Simulation summary

C12H10Br2FeN2O6 (P21/c) was studied in r2SCAN+rVV10, where its m*_DOS,h equals 13 m0, its valence band effective density of states N_v at 300 K equals 1.1e+21 cm^-3, its energy separation to the next valence band of the same spin equals 0.00 eV and its splitting between the highest spin-up and highest spin-down valence states equals 1.34 eV.
Within r2SCAN+rVV10, hafnium triselenide (No. 11) is found to have a m*_DOS,h of 1.7 m0, a valence band effective density of states N_v at 300 K of 5.8e+19 cm^-3 and an energy spacing of the two uppermost valence bands of 0.00 eV.
Within r2SCAN+rVV10, SrH4P2O6 (P-1) is found to have a m*_DOS,h of 12 m0, a valence band effective density of states N_v at 300 K of 1.1e+21 cm^-3 and an energy spacing of the two uppermost valence bands of 0.00 eV.
Within r2SCAN+rVV10, MgIBr (No. 11) is found to have a m*_DOS,h of 2.5 m0, a valence band effective density of states N_v at 300 K of 9.9e+19 cm^-3 and an energy spacing of the two uppermost valence bands of 0.20 eV.
Within r2SCAN+U+rVV10, CoAsO₄ (No. 12) is found to have a m*_DOS,h of 12 m0, a valence band effective density of states N_v at 300 K of 1.1e+21 cm^-3 and an energy spacing of the two uppermost valence bands of 0.31 eV.
Within r2SCAN+rVV10, C₂HAgN₄O₂ (No. 14) is found to have a m*_DOS,h of 7.6 m0, a valence band effective density of states N_v at 300 K of 5.2e+20 cm^-3 and an energy spacing of the two uppermost valence bands of 0.00 eV.
NaSnICl₂ (No. 11) was studied in r2SCAN+rVV10, where its m*_DOS,h equals 5.3 m0, its valence band effective density of states N_v at 300 K equals 3.1e+20 cm^-3 and its energy spacing of the two uppermost valence bands equals 0.10 eV.
TbSeBr (Pmmn) was studied in r2SCAN+rVV10, where its m*_DOS,h equals 2.3 m0, its valence band effective density of states N_v at 300 K equals 8.7e+19 cm^-3 and its energy spacing of the two uppermost valence bands equals 0.00 eV.
Within r2SCAN+rVV10, elemental selenium (No. 12) is found to have a m*_DOS,h of 1.3 m0, a valence band effective density of states N_v at 300 K of 3.6e+19 cm^-3 and an energy spacing of the two uppermost valence bands of 0.35 eV.